TiReS3Se [P3m1] | PBE+D3(BJ) | unit cell volume 219.3 Å³ | number of formula units Z 2 | volume per atom 18.28 Å³
KTlSn2Br6 [R3] | HSE | unit cell volume (hexagonal axes, 30 atoms) 1220 Å³ | volume per atom 40.66 Å³
HgSO4 [Pmn21] | r²SCAN+D4 | unit cell volume 152.0 Å³ | number of atoms in the cell 12
strontium zirconium oxide SrZrO3 [Pnma] | MACE-MPA-0 (machine-learned potential) | unit cell volume 287.3 Å³ | number of formula units Z 4
yttrium nickel germanide YNiGe3 [Cmmm] | GGA-PBEsol | unit cell volume (20 atoms) 350.4 Å³ | volume per atom 17.52 Å³
Zn4S2SeTe [P3m1] | Stillinger-Weber (force field) | unit cell volume 367.7 Å³ | number of atoms in the cell 16
palladium copper antimonide Pd6Cu5Sb [Cmmm] | r²SCAN | unit cell volume (24 atoms) 334.8 Å³
TaNb38O40 [P1] | r²SCAN | unit cell volume (Z = 1) 980.4 Å³
rubidium chromium titanium oxide RbCrTi3O8 [P1] | r²SCAN+rVV10 | unit cell volume 180.4 Å³ | number of formula units Z 1
CaCu5-type YCu5 | r²SCAN | unit cell volume (6 atoms) 87.24 Å³
Ti-Nb-W-Al compound TiNbWAl [P4mm] | r²SCAN+D3(BJ)-ATM | unit cell volume 65.22 Å³ | number of formula units Z 1
YPdCu4 [P-6m2] | r²SCAN | unit cell volume (Z = 1) 91.02 Å³ | volume per atom 15.17 Å³
KCdI2Br [P4/mmm] | r²SCAN | unit cell volume 193.7 Å³ | number of formula units Z 1
FeONBr3 [Cc] | r²SCAN | unit cell volume (Z = 4) 599.8 Å³
Nb-Ga compound Nb2Ga [I4/mmm] | MS-PBEl | unit cell volume (Z = 2) 102.1 Å³
indium aluminum nitride InAlN2 [P3m1] | PET-OMat-S (machine-learned potential) | unit cell volume 53.00 Å³ | number of formula units Z 1
sodium silver vanadium chloride Na4AgVCl8 [Cmmm] | r²SCAN+U+rVV10 | unit cell volume 663.3 Å³ | number of atoms in the cell 28 | volume per atom 23.69 Å³
In3AlN3As [Pm] | GGA-PBE | unit cell volume (Z = 1) 139.4 Å³ | volume per atom 17.42 Å³
CsHgGaTe3 [C2/c] | r²SCAN+rVV10 | unit cell volume 3636 Å³ | number of formula units Z 16
Ag-Cu compound Ag7Cu [P4/mmm] | EAM (force field) | unit cell volume (8 atoms) 131.4 Å³
CaGeP2S6 [P1] | r²SCAN | unit cell volume 247.1 Å³ | number of atoms in the cell 10
Li5NbO5 [C2/m] | PET-OMAD-S+D3(BJ) (machine-learned potential) | unit cell volume (22 atoms) 204.6 Å³
Mg4NiGa [I422] | AM05 | unit cell volume (Z = 2) 217.1 Å³
HfW2Ge3Si3 [I4mm] | r²SCAN | unit cell volume 270.1 Å³ | number of formula units Z 2 | volume per atom 15.00 Å³
titanium aluminum oxide TiAlO3 [R3c] | GGA-PBE | unit cell volume (hexagonal axes, 30 atoms) 292.2 Å³
CsCl-type CoAl | WC | unit cell volume (Z = 1) 22.55 Å³
Hf3Zr2C2N3 [R3m] | GGA-PBE | unit cell volume (hexagonal axes) 367.1 Å³ | number of formula units Z 3
aluminum boride Al3B2 [P2/m] | r²SCAN | unit cell volume 962.4 Å³ | number of atoms in the cell 80 | volume per atom 12.03 Å³
copper zinc manganese oxide CuZn2Mn9O16 [C2] | PBE+U | unit cell volume 636.7 Å³ | number of formula units Z 2 | volume per atom 11.37 Å³
V3PS3 [P63/m] | r²SCAN | unit cell volume (Z = 2) 245.3 Å³
lead mercury zinc sulfide PbHg2ZnS4 [Pmm2] | PBE0 | unit cell volume (Z = 1) 209.3 Å³ | volume per atom 26.16 Å³
ScHfCu2 [P4/mmm] | PET-OMat-S (machine-learned potential) | unit cell volume (4 atoms) 68.53 Å³